r²SCAN+U predicts that tetragonal La8CuMn7O24 [P4/mmm, No. 123] has an energy above the convex hull of 43 meV atom⁻¹, a density of states at the Fermi level of 0.08 per eV per atom, a bare Sommerfeld coefficient of 7.2 mJ/(mol K²) and a crystal density of 6.83 g cm⁻³.
DFT (r2SCAN) gives monoclinic La7Pt4Au [Cm, No. 8] an energy above the convex hull of 45 meV atom⁻¹, a cohesive energy E_c of 5.46 eV atom⁻¹, a density of states at the Fermi level of 0.78 per eV per atom, a bare Sommerfeld coefficient of 22.0 mJ/(mol K²), a crystal density of 8.93 g cm⁻³ and a formation energy E_f calculated with spin–orbit coupling (SOC) of -0.973 eV atom⁻¹.
r²SCAN+rVV10 gives triclinic Ga2CrS4 [P-1, No. 2] a S_vib(50 K) of 19.6 J/(mol K), a S_vib(100 K) of 60.9 J/(mol K), a S_vib(200 K) of 140.0 J/(mol K), a S_vib(298 K) of 198.8 J/(mol K), a S_vib(600 K) of 314.3 J/(mol K) and a S_vib(1000 K) of 401.8 J/(mol K).
r²SCAN, harmonic gives Mn2CoAl2B2 [Cmmm] a r²SCAN-calculated S_vib at 298 K of 121.8 J/(mol K), a r2SCAN maximum zone-center phonon frequency without the nonanalytic correction of 838 cm⁻¹, a wavenumber of the largest imaginary mode at the r²SCAN level (written as negative, 0 if absent) of 0 cm⁻¹, a frequency of the lowest-lying optic mode at the Brillouin-zone centre (r²SCAN, imaginary taken as negative) of 157 cm⁻¹, a r²SCAN mean phonon frequency of 360 cm⁻¹ and a zero-point vibrational energy (ZPVE) from the r2SCAN meta-GGA of 67.0 meV atom⁻¹.
DFT (r2SCAN) gives orthorhombic Ca5YAg6 [Cmmm, No. 65] an energy above the convex hull of 27 meV atom⁻¹, a cohesive energy E_c of 2.93 eV atom⁻¹, a density of states at the Fermi level of 0.74 per eV per atom, a bare Sommerfeld coefficient of 21.1 mJ/(mol K²) and a crystal density of 5.24 g cm⁻³.
PBEsol+DMFT predicts that orthorhombic Hf3Ti2In(010) [Cmmm, No. 65] (6.6-Å-thick slab) has an electronic specific heat coefficient C_el/T of 39.552 mJ/(mol K²).
DFT-PBEsol gives cubic Co4Al5Si3 [P-43m, No. 215] a mean coefficient of linear thermal expansion at T = 300 K of 9.182 10⁻⁶/K, an overall Grueneisen parameter (T = 300 K) of 1.512, a constant-pressure heat capacity (Cp) at 300 K of 272.2 J/(mol K) and an entropy at 298.15 K of 292.8 J/(mol K).
DFT (r2SCAN) predicts that rhombohedral Ag6MgF12 [R-3, No. 148] has an energy above the convex hull of 25 meV atom⁻¹, a cohesive energy E_c of 3.22 eV atom⁻¹, a density of states at the Fermi level of 0.34 per eV per atom, a bare Sommerfeld coefficient of 15.0 mJ/(mol K²) and a crystal density of 5.58 g cm⁻³.